DFT results

Within r²SCAN, Al₄AsGa₂Sb₅ (R3) is found to have a cell volume V (hexagonal axes, Z = 3) of 1010 Å³. Within PBEsol, AgClRaS (P4/nmm) is found to have a cell volume V (8 atoms) of 203.2 Å³. Co₃ErSi₂ (Imma) was studied in r²SCAN, where its cell volume V (24 atoms) equals 314.4 Å³. Li2Ca6NiCu3As6 (P-62m) was studied in BEEF-vdW, where its cell volume V equals 374.0 Å³ and its number of atoms in the cell equals 18. AlFe₆Ga (P4/mmm) was studied in HSE06 (remark: doubtful: it relaxed to a cell whose proportions differ from the given one's by over 8%), where its cell volume V (8 atoms) equals 103.2 Å³. Within r²SCAN, tungsten carbide (P6₃/mmc) is found to have a cell volume V of 82.48 Å³ and a number of atoms in the cell of 8. Within PBE+D3(BJ), O₂SnZn (P4mm) is found to have a cell volume V of 67.07 Å³ and a number of formula units Z of 1. Within PBEsol, C₂In₂TaTi₃ (P3m1) is found to have a cell volume V of 118.1 Å³ and a number of atoms in the cell of 8. Within r²SCAN, BiBr₂Ca₈SbTe₄ (C222) is found to have a cell volume V of 1028 Å³ and a number of formula units Z of 2. Ba₂O₃₂Ta₁₅ (R3̄) was studied in HSE06, where its cell volume V (hexagonal axes) equals 1878 Å³, its number of atoms in the cell equals 147 and its volume per atom equals 12.77 Å³. Zn4HfN4 (I213) was studied in r²SCAN, where its cell volume V equals 901.4 Å³ and its number of formula units Z equals 8. Within r²SCAN, Cs₂NaO₄P (P2₁/m) is found to have a cell volume V (Z = 2) of 289.3 Å³ and a volume per atom of 18.08 Å³. Within MACE-MPA-0 (machine-learned potential), Co4TiGe (P-6m2) is found to have a cell volume V of 71.53 Å³ and a number of formula units Z of 1. Within r²SCAN, tungsten monoboride (I4₁/amd) is found to have a cell volume V of 233.4 Å³ and a number of atoms in the cell of 16. Within r²SCAN, H₂Pd₂RhSc (C2) is found to have a cell volume V of 133.6 Å³ and a number of atoms in the cell of 12. AlGdPd (P6̄2m) was studied in PBEsol, where its cell volume V equals 176.5 Å³ and its number of formula units Z equals 3. Co₅Cu (Cmmm) was studied in PBEsol, where its cell volume V equals 126.6 Å³, its number of atoms in the cell equals 12 and its volume per atom equals 10.55 Å³. Within r²SCAN, Ca₇O₁₀Y₂ (P1̄) is found to have a cell volume V of 274.9 Å³ and a number of atoms in the cell of 19. Within r2SCAN+rVV10, Ag₄Cu₅ (P1̄) is found to have a cell volume V (Z = 1) of 125.3 Å³. MgPb2Sn2Te5 (Imm2) was studied in HSE12, where its cell volume V equals 639.8 Å³ and its number of formula units Z equals 2. CdF₆NaNi (P3̄1c) was studied in PBE+U, where its cell volume V (Z = 2) equals 241.9 Å³. Ge₄Ni₃PtTi₄ (P4̄3m) was studied in r²SCAN, where its cell volume V equals 186.1 Å³ and its number of atoms in the cell equals 12. Within r2SCAN+rVV10, Cd₂SSe₂Zn (Cmc2₁) is found to have a cell volume V of 601.2 Å³ and a number of formula units Z of 4. Within r²SCAN, Ac₂O₇RhY (Cmcm) is found to have a cell volume V (44 atoms) of 637.1 Å³. Within r²SCAN, AlAs₂In₃P₂ (Amm2) is found to have a cell volume V of 409.9 Å³ and a number of formula units Z of 2. AuI₄Tl (C2/c) was studied in r2SCAN+rVV10, where its cell volume V (24 atoms) equals 914.6 Å³. AlNb₄Sn (I422) was studied in MS1, where its cell volume V equals 220.6 Å³ and its number of atoms in the cell equals 12. Within r2SCAN+U, CoCr8Hf7F48 (P-1) is found to have a cell volume V (64 atoms) of 959.4 Å³. Ge (P43212) was studied in r²SCAN, where its cell volume V (12 atoms) equals 250.8 Å³. AuSnSrZn₂ (I4mm) was studied in vdW-DF-C09, where its cell volume V equals 220.7 Å³ and its number of formula units Z equals 2. Within PBEsol, VCo2Ni (R-3m) is found to have a cell volume V (hexagonal axes, 36 atoms) of 379.8 Å³. As₂Rb₈Te (Immm) was studied in r2SCAN+rVV10, where its cell volume V equals 882.2 Å³ and its number of atoms in the cell equals 22.